Computed values

crystal	symmetry	functional	remark	result
AsSe	P212121, No. 19	r2SCAN+rVV10	-	calculated smallest direct band-gap energy Eg,dir 1.11 eV
Ag2PRbS2Se2	C2, No. 5	hybrid DFT (HSE06)	-	calculated smallest direct band-gap energy Eg,dir 2.01 eV; calculated band-gap energy (incl. SOC) 1.83 eV
CsLu5Se8	C2/m, No. 12	r2SCAN+rVV10	-	calculated smallest direct band-gap energy Eg,dir 2.09 eV
B2Bi2O7Sr	P63/m, No. 176	r2SCAN+rVV10	-	calculated smallest direct band-gap energy Eg,dir 3.38 eV
KLi6O6W	R-3m, No. 166	r2SCAN+U	-	calculated smallest direct band-gap energy Eg,dir 1.85 eV; calculated band-gap energy (incl. SOC) 1.68 eV
Be8O11Rb6	P-1, No. 2	hybrid DFT (HSE06)	-	calculated smallest direct band-gap energy Eg,dir 4.47 eV; calculated band-gap energy (incl. SOC) 4.41 eV
Br6CdDyRb	P-31c, No. 163	r2SCAN+rVV10	4f levels left out	calculated smallest direct band-gap energy Eg,dir 3.99 eV
C9H7FeO4	P-1, No. 2	hybrid DFT (HSE06)	-	calculated smallest direct band-gap energy Eg,dir 3.19 eV; calculated band-gap energy (incl. SOC) 3.16 eV
NaY(PO4)F	C2/m	hybrid DFT (HSE06)	-	calculated smallest direct band-gap energy Eg,dir 7.59 eV; calculated band-gap energy (incl. SOC) 7.52 eV
LiPd2O4	Imma	hybrid DFT (HSE06)	-	calculated smallest direct band-gap energy Eg,dir 2.24 eV
BeNa2O2	I-42d, No. 122	hybrid DFT (HSE06)	-	calculated smallest direct band-gap energy Eg,dir 5.39 eV
Mn6O19Sr7	C2/m, No. 12	hybrid DFT (HSE06)	-	calculated smallest direct band-gap energy Eg,dir 3.80 eV